First-principles data

| Compound | Symmetry | Method | Result |
|---|---|---|---|
| Sr4TiRuO8 | Cmmm | r2SCAN | rms vibrational amplitude of strontium along a single axis at T = 298 K 0.081 angstrom; rms vibrational amplitude of titanium along a single axis at T = 298 K 0.064 angstrom; rms vibrational amplitude of ruthenium along a single axis at T = 298 K 0.053 angstrom; rms vibrational amplitude of oxygen along a single axis at T = 298 K 0.092 angstrom |
| Mg₃IrO₆ | R3̄, No. 148 | r2SCAN | rms vibrational amplitude of magnesium along a single axis at T = 298 K 0.076 angstrom; rms vibrational amplitude of iridium along a single axis at T = 298 K 0.055 angstrom; rms vibrational amplitude of oxygen along a single axis at T = 298 K 0.077 angstrom |
| CuAl2Cl8 | P21/c | r2SCAN+rVV10 | rms vibrational amplitude of copper along a single axis at T = 298 K 0.176 angstrom; rms vibrational amplitude of aluminum along a single axis at T = 298 K 0.158 angstrom; rms vibrational amplitude of chlorine along a single axis at T = 298 K 0.186 angstrom |
| BaCa₄Te₅ | C2/m, No. 12 | r2SCAN+rVV10 | rms vibrational amplitude of barium along a single axis at T = 298 K 0.104 angstrom; rms vibrational amplitude of calcium along a single axis at T = 298 K 0.112 angstrom; rms vibrational amplitude of tellurium along a single axis at T = 298 K 0.103 angstrom |
| rhombohedral aluminum trifluoride | - | r2SCAN | rms vibrational amplitude of aluminum along a single axis at T = 298 K 0.062 angstrom; rms vibrational amplitude of fluorine along a single axis at T = 298 K 0.087 angstrom |
| Mg₄SnSi | R3̄m, No. 166 | r2SCAN | rms vibrational amplitude of magnesium along a single axis at T = 298 K 0.107 angstrom; rms vibrational amplitude of tin along a single axis at T = 298 K 0.093 angstrom; rms vibrational amplitude of silicon along a single axis at T = 298 K 0.092 angstrom |
| Ag₂HfF₆ | P6̄2m, No. 189 | r2SCAN | rms vibrational amplitude of silver along a single axis at T = 298 K 0.127 angstrom; rms vibrational amplitude of hafnium along a single axis at T = 298 K 0.082 angstrom; rms vibrational amplitude of fluorine along a single axis at T = 298 K 0.116 angstrom |
| scandium(III) telluride | Immm, No. 71 | r2SCAN+rVV10 | rms vibrational amplitude of scandium along a single axis at T = 298 K 0.101 angstrom; rms vibrational amplitude of tellurium along a single axis at T = 298 K 0.106 angstrom |